First-principles data

| Formula | Symmetry | Method | Result |
|---|---|---|---|
| AgSnTeSe | R-3m, no. 166 | r²SCAN+rVV10 | unit-cell volume (hexagonal axes) 642.5 Å³; number of formula units Z 6 |
| Nb2Ru | Fmmm, no. 69 | r²SCAN+D3(BJ)-ATM+SOC | cell volume 196.9 Å³; number of formula units Z 4 |
| HfTi2S2Se4 | P3m1, no. 156 | rVV10 | unit-cell volume (9 atoms) 203.8 Å³; volume per atom 22.64 Å³ |
| CIAs | Pmmn, no. 59 | HSE06+D3 | volume of the conventional unit cell (6 atoms) 234.2 Å³ |
| KCdIrH6 | F-43m, no. 216 | PBEsol | unit cell volume (Z = 4) 375.5 Å³ |
| Cu2TlBSe4 | I-4 | PET-OMAD-S (machine-learned potential) | conventional cell volume (16 atoms) 329.8 Å³; volume per atom 20.61 Å³ |
| Ti3WO8 | Immm, no. 71 | r²SCAN+D3(BJ)-ATM | unit-cell volume (24 atoms) 255.1 Å³ |
| Mg5SeS2Te2 | Imm2 | r2SCAN | unit cell volume 547.9 Å³; number of formula units Z 2 |
| Ni5Cu6Zn | Cmmm, no. 65 | r2SCAN | volume of the conventional unit cell (24 atoms) 266.4 Å³ |
| Ca5Si3 | I4/mcm, no. 140 | r2SCAN | unit cell volume 862.4 Å³; number of formula units Z 4 |
| SnGe2WO8 | Cmm2, no. 35 | PBEsol | unit cell volume 260.0 Å³; number of formula units Z 2 |
| DyAgSb2 | P4/nmm, no. 129 | r2SCAN | volume of the unit cell 195.8 Å³; number of formula units Z 2 |